DFT results

| Formula | Symmetry | Theory | Result |
|---|---|---|---|
| CoInCrS$_{3}$ | P2$_{1}$/m, No. 11 | DFT-r2SCAN | E above hull 153 meV/atom; cohesive energy per atom 3.88 eV atom⁻¹; DOS(E$_{F}$) 0.14 per eV per atom; bare Sommerfeld coefficient 1.92 mJ/(mol K²); volumetric mass density 4.50 g/cm³ |
| SrAgAu2Ge | Imm2 | DFT-r2SCAN | E above hull 46 meV/atom; cohesive energy per atom 3.54 eV atom⁻¹; DOS(E$_{F}$) 0.40 per eV per atom; bare Sommerfeld coefficient 4.70 mJ/(mol K²); volumetric mass density 9.89 g/cm³; SOC-corrected formation energy -0.463 eV atom⁻¹ |